Calculated properties

Task: estimate the r2SCAN with HSE06 band edges result for a Ca-on-Ge antisite defect (Ca_Ge) in triclinic CaGe2O5 (Wyck. 1a, frac. coords. 0 0 0, most defect-favoring growth limit).
Answer: defect formation energy E^f for a mid-gap Fermi level 3.51 eV

Task: estimate the r2SCAN meta-GGA result for CaMg2Pd9 (P4/mmm).
Answer: absolute value of eQV_zz/h at the magnesium nucleus 0.346 MHz and highest Mg NQR frequency 0.104 MHz

Q: What does r2SCAN+U give for WMoF6 (R-3)?
A: The m(W) is 1.51 μ_B and the m(Mo) is -1.74 μ_B.

Q: What does r2SCAN meta-GGA give for the (110) surface of DyCr4Al8 (I4/mmm) (terminated by a half layer of Cr, with 2 Al beneath)?
A: The vacuum work function is 4.28 eV.

Task: estimate the r2SCAN+U result for Ca3LaV4O12 (Pm).
Answer: principal EFG component Vzz at the La site -7.37 ×10²¹ V/m², ηQ(La) 0.52, absolute value of eQV_zz/h at the lanthanum nucleus 36.7 MHz and highest La NQR frequency 7.65 MHz

Q: What does r2SCAN meta-GGA give for Na4Cr3UO14 (P-1)?
A: The valence-band separation Ev1 − Ev2 is 0.00 eV.

Task: estimate the r2SCAN meta-GGA result for Sc6CoNi5 (Cmmm).
Answer: ΔHf -0.44 eV atom⁻¹

Task: estimate the r2SCAN meta-GGA result for HfGa7 (Fm-3m).
Answer: reflectivity for light of wavelength 450 nm 76 %, reflectivity for light of wavelength 550 nm 76 %, reflectivity for light of wavelength 633 nm 82 % and reflectivity for light of wavelength 650 nm 83 %

Task: estimate the r2SCAN meta-GGA result for NaEuVO4 (Cmcm).
Answer: O 2p electron count per atom (filled states) 4.8 and oxygen 2p band centre (filled states only, Fermi level at zero) -5.41 eV

Task: estimate the r2SCAN+U result for LiBiNiF6 (P42nm).
Answer: principal EFG component Vzz at the Li site -0.03 ×10²¹ V/m², ηQ(Li) 0.10, absolute value of eQV_zz/h at the lithium nucleus 0.029 MHz, highest Li NQR frequency 0.015 MHz, principal EFG component Vzz at the Bi site 9.35 ×10²¹ V/m² and ηQ(Bi) 0.94

Task: estimate the r2SCAN meta-GGA result for LaIrGe3 (I4mm).
Answer: TCR at room temperature 0.36 % per K, volume resistivity at 77 K 4.3 μΩ·cm, 8 nm wire resistivity at room temperature along the best of three axes 37 μΩ·cm, current-weighted carrier mean free path ℓ (300 K) 9.0 nm, τ_Drude (300 K) 13 fs and Wiedemann–Franz electronic thermal conductivity at room temperature 28 W/(m·K)

Task: estimate the RPBE result for the (001) surface of TiTa2WP4 (Pmm2) (remark: on the Ti side of (001), next to Ti).
Answer: dissociation barrier of adsorbed N2 (RPBE) 1.05 eV, transition-state energy ETS for dissociative adsorption of N2 with the RPBE functional -0.44 eV and RPBE dissociative adsorption energy of N2 (adjacent fragments) -1.89 eV

Q: What does r2SCAN meta-GGA give for La2Mg5Ag5 (Pmmm)?
A: The bulk modulus K is 59 GPa.

Q: What does WC give for Ti2MoRuN4 (P-6m2) (remark: doubtful: it includes the strain energy of another functional's geometry)?
A: The ΔHf is -0.82 eV atom⁻¹.

Q: What does r2SCAN+rVV10 give for Ce (111)/rock salt-structured LiCl (110) (remark: this method failed a lab check: a work of adhesion's change between two substrates)?
A: The separation work is 0.67 J/m2, the work of adhesion (capped at twice the metal surface energy) is 0.67 J/m2 and the contact angle θ is 122 deg.

Q: What does PET-OMAD-S (machine-learned potential) give for Mo2CoB2 (Immm) (+1% biaxial strain in the (001) plane)?
A: The lowest zone-center optical phonon frequency (negative if imaginary) is 201.6 cm^-1.

Task: estimate the r2SCAN+rVV10 result for C2/m Ta2Te3(20-1) on R-3m GeSb2Te4(0001) (remark: this method failed a lab check: work of separation).
Answer: ideal work of separation (W_sep) 0.25 J/m2

Q: What does r2SCAN meta-GGA give for Hf2AlB6 (P6/mmm)?
A: The modulus of rigidity is 200 GPa, the elastic modulus is 469 GPa, the Poisson coefficient is 0.17, the density is 8.78 g/cm³, the bulk modulus under hydrostatic loading is 235 GPa and the universal anisotropic index is 0.12.

Q: What does r2SCAN meta-GGA give for cubic BaTiO3 (12 GPa)?
A: The unit cell dimension a is 3.920 angstrom, the density is 6.426 g/cm³, the mean nearest-neighbour distance is 2.123 angstrom, the minimum first-shell distance around O is 1.960 angstrom, the maximum distance from O to its first-shell neighbors is 1.960 angstrom and the dilatation ΔV/V is -5.676 %.
In the lab, BaTiO3 (cubic perovskite, Pm-3m) at ambient pressure shows a = 4 Å. In the lab, BaTiO3 (cubic, Pm-3m) at ambient pressure shows a density of 6.02 g/cm³.

Q: What does r2SCAN+rVV10 give for C17H20ClN (P21)?
A: The electron m* (∥ b) is 3.1 m_e, the electron effective mass me* at 13° from the (001) normal is 3.2 m_e and the effective mass mn* for electrons 13° away from the a axis is 8.5 m_e.

Task: estimate the r2SCAN+U+rVV10 result for CsMnCl3 (R-3m).
Answer: magnetization M 0.00 μB per atom

Task: estimate the r2SCAN meta-GGA result for ZrPdCuSi2 (I-4m2).
Answer: principal EFG component Vzz at the Zr site 2.15 ×10²¹ V/m², ηQ(Zr) 0.00, absolute value of eQV_zz/h at the zirconium nucleus 9.14 MHz, highest Zr NQR frequency 2.74 MHz, principal EFG component Vzz at the Pd site -0.90 ×10²¹ V/m² and ηQ(Pd) 0.00

Q: What does HSE06 hybrid DFT give for an As-on-Ga antisite defect (As_Ga) in CuPt-ordered Ga2AsP (Wyckoff position 3a (0, 0, 0))?
A: The (+2/+1) charge transition level above the VBM is 0.75 eV, the (+2/+1) charge transition level below the CBM is 1.10 eV, the (+1/0) charge transition level above the VBM is 1.08 eV and the (+1/0) charge transition level below the CBM is 0.78 eV.

Q: What does r2SCAN meta-GGA give for Sr2CaRhO6 (P21/c)?
A: The energy above the convex hull is 0.0 meV per atom, the cohesive energy of the solid is 5.05 eV atom⁻¹ and the density is 5.04 g/cm³.